crystal & space group & theory & conduction-band effective mass [mₑ] \\
\hline
Ga2BaSb2O7 & R32 & r2SCAN & 0.97 \\
Y2CeCs3Te6 & C2/m & r²SCAN+rVV10 & 3.20 \\
KRhO2 & Fd-3m & PBEsol & 1.59 \\
RhPdGeO6 & P42nm & r2SCAN & 6.00 \\